Compound; Space group; Method; Remark; Result
Cu4IBr3; P-43m; PBEsol; -; "unit cell volume 183.4 Å³; number of formula units Z 1"
rocksalt KI; -; r2SCANh; -; "unit-cell volume 356.8 Å³; number of formula units Z 4"
AgCuAl2Se4; Pmm2, No. 25; PBEsol; doubtful: it relaxed to a cell whose proportions differ from the given one's by over 8%; "cell volume V (Z = 1) 180.8 Å³; volume per atom 22.59 Å³"
C14H4Br10; P-1, No. 2; r2SCAN+D3(BJ); -; "unit cell volume 485.5 Å³; number of atoms in the cell 28"
ordered AgCl0.5Br0.5; Fmm2, No. 42; r2SCAN; -; "unit cell volume 1005 Å³; number of atoms in the cell 32"
smithsonite (ZnCO3); -; PBEsol; -; unit-cell volume (hexagonal axes, 30 atoms) 279.9 Å³
WC-type VN; -; LDA; -; unit cell volume (Z = 1) 16.35 Å³
TiNiCu2; P21/m, No. 11; r2SCAN; -; "unit cell volume 98.96 Å³; number of formula units Z 2; volume per atom 12.37 Å³"
Cu5Zn4Al; P4/mmm, No. 123; r2SCAN; -; "volume of the unit cell 125.2 Å³; number of formula units Z 1"
Hf5ZrAlGaN2; Cm, No. 8; PET-MAD-S 1.6 (machine-learned potential); -; "cell volume 332.2 Å³; number of atoms in the cell 20; volume per atom 16.61 Å³"
TiMo3C2N2; P3m1, No. 156; PBEsol; -; "unit cell volume 79.87 Å³; number of formula units Z 1"
VWZn; P3m1, No. 156; rev-vdW-DF2; -; "unit cell volume (3 atoms) 43.02 Å³; volume per atom 14.34 Å³"
InAlPAs; P3m1; N12; -; "cell volume V 94.35 Å³; number of formula units Z 1"
Cu2Si; P-62m, No. 189; LDA; -; "conventional cell volume 105.0 Å³; number of atoms in the cell 9"
Hf3Zr3N4O6; Cm, No. 8; PBEsol; -; unit cell volume (32 atoms) 444.1 Å³
LuAg2; I4/mmm, No. 139; HSE06; -; "conventional cell volume (6 atoms) 123.7 Å³; volume per atom 20.61 Å³"
Y2RuIr; P4/mmm, No. 123; r2SCAN; -; "volume of the unit cell 78.76 Å³; number of atoms in the cell 4"
PdSi; P4/nmm, No. 129; PBE; -; cell volume (Z = 2) 58.20 Å³
SrSnO3; P63mc; r2SCAN+rVV10; -; "volume of the conventional unit cell 160.1 Å³; number of formula units Z 2"
Cs2PdSb2; Cmcm; HSE06; -; unit-cell volume (20 atoms) 809.0 Å³
NaCdIrH6; F-43m, No. 216; PET-MAD-S 1.6 (machine-learned potential); -; "unit cell volume 332.0 Å³; number of atoms in the cell 36"
Y3BiTe2; C2/m, No. 12; HSE06; -; "unit cell volume 356.3 Å³; number of formula units Z 2; volume per atom 29.69 Å³"
CaBe2Zn9; I41/amd, No. 141; r2SCAN; -; "volume of the unit cell 687.4 Å³; number of formula units Z 4"
zinc-blende CuCl; F-43m; r2SCAN; -; "unit cell volume 154.7 Å³; number of formula units Z 4"